DFT results

| crystal | symmetry | system | method | remark | thermopower at room temperature for a doping level of 1e+18 cm⁻³ [uV/K] | thermopower at room temperature for a doping level of 1e+19 cm⁻³ [uV/K] | thermopower at room temperature for a doping level of 1e+20 cm⁻³ [uV/K] | thermopower at room temperature for a doping level of 1e+21 cm⁻³ [uV/K] |
|---|---|---|---|---|---|---|---|---|
| C3Ca3IrN3 | P63/m, No. 176 | electrons | r2SCAN + spin-orbit coupling | The undoped crystal's own electrons and holes change the coefficient by 10 μV/K or more up to 10¹⁸ per cm³ at 900 K, and the second set's often at heavier doping and lower temperature too. Those values hang on the gap, and on giving electrons and holes the same relaxation time. r2SCAN usually makes a gap too narrow. HSE06 gives these bands a gap of 1.43 eV | -462 | -267 | -102 | -25 |
| Hf7O16Ti | P-1, No. 2 | holes | r2SCAN + spin-orbit coupling | - | 683 | 485 | 289 | 100 |
| Sr4Sn4O11 | P1 | holes | HSE06 + spin-orbit coupling | - | 532 | 335 | 149 | 23 |
| La3O24Y13 | C2, No. 5 | holes | r2SCAN + spin-orbit coupling | - | 674 | 476 | 278 | 79 |